formula, method, remark, vibrational thermal conductivity at 300 K [W/(m K)]
Co77B12P11 amorphous alloy, r2SCAN meta-GGA, a learned potential made the glass; this method failed its lab check, 0.89
Mo56Fe27Zr11W6 amorphous alloy, r2SCAN meta-GGA, a learned potential made the glass; some cells are partly ordered; this method failed its lab check, 0.67